First-principles data

C10H17Br2N3 (space group P21) / r2SCAN+rVV10 / elastic constant (C11) 31.6 GPa / elastic constant (C12) 7.6 GPa / elastic constant (C13) 6.6 GPa / elastic constant (C22) 20.6 GPa / elastic constant (C23) 7.5 GPa / elastic constant (C33) 20.8 GPa
W2Si3As3S4 (space group P312) / HSE06 hybrid DFT / calculated band gap 1.60 eV
IrTe6Cl3 (space group R-3c), 193Ir Mössbauer effect / r2SCAN+rVV10 / isomer shift against Ir metal (Ir) -0.90 mm/s
SrPd3O6 (space group Cmmm) / r2SCAN meta-GGA / interband ε2 (3 eV) 12 / interband ε2 (5 eV) 5.8
Sc2CF2 (space group P-3m1), Fe on the Sc site (Fe_Sc) / r2SCAN+rVV10 with HSE06 band edges (remark: further charges may be stable) / transition level above valence band (+2/+1) 0.33 eV / transition level below conduction band (+2/+1) 1.52 eV / transition level above valence band (+1/0) 0.52 eV / transition level below conduction band (+1/0) 1.33 eV / transition level above valence band (0/-1) 1.12 eV / transition level below conduction band (0/-1) 0.73 eV
LaPtPd2Ga2 (space group Cmmm), -3.6% biaxial strain in the (010) plane / PET-OMat-S (machine-learned potential) / energy relative to the unstrained cell 33.18 meV/atom / mean in-plane stress, positive in tension -8.099 GPa
VFe (space group Pm-3m) / r2SCAN meta-GGA / net magnetic moment 0.41 μB/atom; vs experiment: saturation moment per atom = 0.49 μB (CuZn type, 0 K, ordered state)
CaMoN3 (space group C2/m) / r2SCAN meta-GGA / hole mass (at 3° from a) 1.2 m_e / hole mass (along b) 3.6 m_e / hole mass (at 3° from the normal to the ab plane) 24 m_e
PbF2 (space group Fm-3m) / AM05 / bulk modulus 71 GPa; vs experiment: bulk modulus = 60.17 GPa (fluorite, single crystal, 298 K, adiabatic, resonance)
Eu2FeH6 (space group Fm-3m), -0.5% biaxial strain in the (001) plane / DFT (PBEsol) / lowest optical phonon at the zone centre (negative if imaginary) 109.2 cm⁻¹
monoclinic gallia, Mg on the Ga site (Mg_Ga), site 4i at 0.34 0 0.19 / HSE06 hybrid DFT (remark: further charges may be stable) / zero phonon line (electron capture at charge 0) 3.40 eV / relaxation energy (electron capture at charge 0) 1.26 eV / mean phonon energy (electron capture at charge 0) 53 meV / lower bound on the Huang Rhys factor (electron capture at charge 0) 23.7 / classical barrier to nonradiative capture (electron capture at charge 0) 0.90 eV / emission peak if radiative (electron capture at charge 0) 2.13 eV
ErRuSi (space group Pnma) / r2SCAN meta-GGA / mean Bader basin volume (Er) 15.0 Å³ / mean Bader basin volume (Ru) 20.8 Å³ / mean Bader basin volume (Si) 16.4 Å³